At the LDA+U level, cubic TiS2 (Fd-3m) shows a unit cell volume (Z = 16) of 893.0 Å³.

According to r2SCAN, trigonal CsBaGaCl<sub>6</sub> (P312) has a unit cell volume (9 atoms) of 333.9 Å³.

At the PBEsol level, orthorhombic Ni<sub>5</sub>In (Cmmm) shows a unit cell volume (Z = 2) of 141.0 Å³ and a volume per atom of 11.75 Å³.

At the PBEsol level, monoclinic LuScC<sub>3</sub>N<sub>6</sub> (Cm) shows a unit cell volume (Z = 2) of 248.7 Å³.